| formula | symmetry | theory | result |
|---|---|---|---|
| V$_{3}$AlGa$_{2}$O$_{12}$ | #12 | r²SCAN+U | unit cell volume (Z = 4) 798.5 Å³ |
| AlZn$_{2}$CsTe$_{4}$ | #20 | HSE06+D3 | unit cell volume 997.1 Å³; number of formula units Z 4 |